First-principles data

As measured, Ta2NiO6 (P42/mnm) has a static permittivity of 25 (ceramic, at microwave frequency). At the PBEsol+U level, Ta2NiO6 (space group P42/mnm) shows a static dielectric constant κ of 31.
At the r2SCAN+rVV10 level, Na3CePa2Se6 (space group C2/m) shows a Fermi-level density of states of 0.31 per eV per atom.
According to HSE12, the neutral Al self-interstitial in Al4NPAs2 (space group Pmm2) (calculated in a cell of 32 atoms) has a density of states within about 0.4 eV of the Fermi energy of 0.106 states/eV per atom.
At the HSE06 with spin–orbit coupling level, holes in the valence band of full-Heusler Pd2YSb shows a Seebeck coefficient at 900 K and a carrier concentration of 1e+18 cm⁻³ of -15 μV K⁻¹, a Seebeck coefficient at 900 K and a carrier concentration of 1e+19 cm⁻³ of -15 μV K⁻¹, a Seebeck coefficient at 900 K and a carrier concentration of 1e+20 cm⁻³ of -14 μV K⁻¹ and a Seebeck coefficient at 900 K and a carrier concentration of 1e+21 cm⁻³ of -3 μV K⁻¹.
At the r²SCAN level, CaAuZn (space group Pnma) shows a L* value of 80, a color coordinate a* of -2, a colour coordinate b* of -6 and a CIELAB chroma C* of 7.
At the r2SCAN+rVV10 level, Bi2Ba5AsO (space group Cmc21) shows a ΔE_f of -1.5 eV per atom.
According to r²SCAN, Sn2Ag2YLa (space group P3m1) has a modulus of rigidity (G) of 41.7 GPa, a Young modulus of 105 GPa, a Poisson's ratio (μ) of 0.26, a theoretical density of 7.45 g/cm3, an inverse volume compressibility of 70.0 GPa and a universal anisotropy index A^U of 0.20.
According to r²SCAN, Sc2GeP (space group Cmcm) has a second-order elastic constant C44 of 43.1 GPa, a second-order elastic constant C55 of 98.5 GPa and a second-order elastic constant C66 of 57.8 GPa.